## Li4Cu3AcF12 (space group No. 204)
r2SCAN results
cell volume V (40 atoms): 422.8 Å³

## PdAg3N (space group No. 221)
r2SCAN+rVV10 results
cell volume V: 75.39 Å³
number of formula units Z: 1
volume per atom: 15.08 Å³

## MnCuHg2 (space group No. 123)
MACE-MPA-0 (machine-learned potential) results
cell volume V: 70.64 Å³
number of atoms in the cell: 4

## CsCaBi (space group No. 189)
r2SCAN+rVV10 results
cell volume V (9 atoms): 379.7 Å³

## HfTa2Sn3 (space group Cmmm)
r2SCAN results
cell volume V: 803.9 Å³
number of formula units Z: 6

## C10H10FeN4O10 (space group No. 2)
LDA+U results
cell volume V (Z = 1): 304.7 Å³

## Ti12AlIn3N4 (space group No. 229)
PBE results
cell volume V: 585.7 Å³
number of atoms in the cell: 40
volume per atom: 14.64 Å³

## diamond-cubic Ge (space group No. 227)
rev-vdW-DF2 results
cell volume V: 193.2 Å³
number of atoms in the cell: 8

## Sc2NiSi2 (space group No. 12)
r2SCAN+rVV10 results
cell volume V (20 atoms): 320.0 Å³
volume per atom: 16.00 Å³

## RbLaZr2O6 (space group No. 123)
PBE results
cell volume V: 145.2 Å³
number of atoms in the cell: 10

## Li2BaSrSb2 (space group P-3m1)
PET-OMAD-S+D3(BJ) (machine-learned potential) results
cell volume V: 161.7 Å³
number of formula units Z: 1

## Fe7CoB16 (space group No. 6)
r2SCAN results
cell volume V (24 atoms): 170.2 Å³
volume per atom: 7.090 Å³

## Na2LiBe3As3 (space group No. 187)
r2SCAN+rVV10 results
cell volume V (Z = 1): 159.8 Å³

## HfRh3Zn2 (space group No. 164)
r2SCAN results
cell volume V: 86.88 Å³
number of atoms in the cell: 6

## YMn3O5 (space group No. 11)
r2SCAN results
cell volume V (Z = 2): 201.4 Å³
volume per atom: 11.19 Å³

## Li3VO4 (space group No. 62)
r2SCAN results
cell volume V: 343.4 Å³
number of formula units Z: 4